First-principles data

Crystal & Symmetry & Method & Remark & Result \\
\hline
orthorhombic Mg$_4$SrZn & #63 & r2SCAN & - & unit cell volume (Z = 4) 606.7 Å³ \\
tetragonal K$_3$TaTe$_6$Zn$_2$ & #140 & r²SCAN+rVV10 & - & unit cell volume 1533 Å³; number of formula units Z 4; volume per atom 31.94 Å³ \\
monoclinic Cl$_3$I$_3$Ru$_2$ & #6 & r²SCAN+rVV10 & - & unit cell volume 225.2 Å³; number of atoms in the cell 8 \\
Cr2V8O11 & P-1 & r²SCAN+U & - & unit cell volume (Z = 1) 213.8 Å³ \\
BaSnS2 & P21/c & BEEF-vdW & - & unit cell volume (16 atoms) 496.6 Å³ \\
monoclinic CoHf$_3$PdSi$_4$ & #8 & PBEsol & - & unit cell volume 275.9 Å³; number of atoms in the cell 18; volume per atom 15.33 Å³ \\
Ca3AgAl3Sn2 & P-62m & PET-OMAD-S (machine-learned potential) & - & unit cell volume 204.8 Å³; number of formula units Z 1 \\
1T-HfS$_2$ & - & rev-vdW-DF2 & - & unit cell volume (3 atoms) 64.38 Å³ \\
FeMn2SnO6 & R3 & PBE & not the ground state & unit cell volume (hexagonal axes, 30 atoms) 333.1 Å³ \\
cubic Co$_4$IrNb & #216 & PBEsol & - & unit cell volume (Z = 4) 286.7 Å³; volume per atom 11.94 Å³ \\
orthorhombic AuBa$_2$Ca & #38 & r2SCAN & - & unit cell volume (8 atoms) 357.2 Å³ \\
CsCl-type AlRu & - & r2SCAN & - & unit cell volume 26.69 Å³; number of atoms in the cell 2 \\
cubic Mn$_3$Te$_4$Zn & #215 & r²SCAN+rVV10 & - & unit cell volume (Z = 1) 241.5 Å³ \\
tetragonal AsGa$_3$Sb$_2$ & #119 & PET-OMat-S+D3(BJ) (machine-learned potential) & - & unit cell volume (Z = 2) 321.5 Å³ \\
triclinic AuI$_6$Pu & #2 & r²SCAN+rVV10 & - & unit cell volume (Z = 1) 307.7 Å³ \\
monoclinic Co$_4$Pd$_3$Ru & #8 & PBEsol & - & unit cell volume 200.4 Å³; number of atoms in the cell 16 \\
triclinic As$_{12}$H$_{14}$Mn$_{13}$O$_{38}$ & #2 & r²SCAN+U+rVV10 & - & unit cell volume 1022 Å³; number of atoms in the cell 77 \\
hexagonal PtSiTi & #189 & LDA & - & unit cell volume 128.9 Å³; number of atoms in the cell 9 \\
Sm6ZnCu2Al3 & Cmmm & PBEsol & - & unit cell volume 563.8 Å³; number of formula units Z 2; volume per atom 23.49 Å³ \\
CsCuS6 & P-1 & r²SCAN+rVV10 & - & unit cell volume (Z = 4) 791.4 Å³ \\
tetragonal FeGaMnW & #111 & PBEsol & - & unit cell volume (Z = 4) 196.3 Å³ \\
tetragonal LaO$_2$TeTi & #123 & PBE & - & unit cell volume 94.58 Å³; number of formula units Z 1 \\
rhombohedral C$_3$Ta$_3$Ti & #160 & PET-MAD-S 1.6 (machine-learned potential) & - & unit cell volume (hexagonal axes, Z = 3) 252.2 Å³; volume per atom 12.01 Å³ \\
cotunnite-type O$_2$Zr & #62 & SevenNet-l3i5 (machine-learned potential) & - & unit cell volume (12 atoms) 125.8 Å³ \\
monoclinic Hf$_2$PdSi$_2$ & #12 & HSE06 & - & unit cell volume (20 atoms) 331.9 Å³ \\
IrCu & Pmmn & r2SCAN & - & unit cell volume (Z = 2) 52.78 Å³ \\
tetragonal Ga$_4$LaRhSi$_2$ & #123 & HSE06 & - & unit cell volume 146.2 Å³; number of formula units Z 1; volume per atom 18.27 Å³ \\
rhombohedral HfS$_4$Ti & #166 & PBEsol & - & unit cell volume (hexagonal axes) 304.2 Å³; number of formula units Z 3 \\
orthorhombic AgSn$_2$Te$_3$ & #71 & rMS-RPBEl & - & unit cell volume 345.5 Å³; number of formula units Z 2 \\
orthorhombic BaBr$_3$ClPb & #31 & r2SCAN & - & unit cell volume (Z = 2) 377.3 Å³ \\
rhombohedral AlBr$_{12}$Cs$_4$Nb & #166 & PBE & - & unit cell volume (hexagonal axes, Z = 3) 2112 Å³ \\
tetragonal Au$_2$LaSi$_2$ & #139 & r2SCAN & - & unit cell volume 195.7 Å³; number of formula units Z 2 \\